CrFe₄Pt [F4̄3m] was studied in r2SCAN, where its main component V_zz of the EFG tensor at Cr equals 0.00 ×10²¹ V/m², its main component V_zz of the EFG tensor at Fe equals -9.62 ×10²¹ V/m², its electric field gradient asymmetry η at the iron nucleus equals 0.00 and its main component V_zz of the EFG tensor at Pt equals 0.00 ×10²¹ V/m².
HfRh4Zn3 [P4/mmm] was studied in r2SCAN, where its formation energy from the elements equals -0.71 eV atom⁻¹.
Within r2SCAN, GaAlP2 [R3m] is found to have a per-axis rms displacement of Ga atoms from equilibrium at 0 K of 0.042 angstrom, a per-axis rms displacement of Al atoms from equilibrium at 0 K of 0.051 angstrom and a per-axis rms displacement of P atoms from equilibrium at 0 K of 0.047 angstrom.
Al₂GeS₄ [C2/m] was studied in r2SCAN, where its bulk modulus equals 69 GPa.
Within r2SCAN+rVV10, Sr₂PaScAs₄ [P2/m] is found to have an effective mass of electrons of 0.45 m₀.
Ca2ZnSi3 [Fmmm] was studied in r2SCAN, where its transport spin polarization (negative if minority spins dominate) equals 0.00 %, its ω_p,min over all directions equals 2.36 eV, its maximum plasma frequency over all directions equals 4.31 eV, its ρλ equals 22.5 10⁻¹⁶ Ω m², its minimum ρλ over the transport axes equals 16.8 10⁻¹⁶ Ω m² and its highest ρλ among the transport axes equals 43.3 10⁻¹⁶ Ω m².
Within HSE06 + spin-orbit coupling, negative charge carriers (e⁻) in orthorhombic ZnAs is found to have a Seebeck coefficient at 300 K and a carrier concentration of 1e+18 cm⁻³ of -456 uV/K, a Seebeck coefficient at 300 K and a carrier concentration of 1e+19 cm⁻³ of -262 uV/K, a Seebeck coefficient at 300 K and a carrier concentration of 1e+20 cm⁻³ of -104 uV/K and a Seebeck coefficient at 300 K and a carrier concentration of 1e+21 cm⁻³ of -29 uV/K.
N on O's site in Mg2B2O5 [P-1] (site 2i at 0.06 0.86 0.3, in the growth that favours it most) was studied in r2SCAN with HSE06 band edges, where its energy of formation for net charge 0 with the electron chemical potential at the VBM equals 2.39 eV and its energy of formation for net charge -1 with the electron chemical potential at the VBM equals 5.17 eV.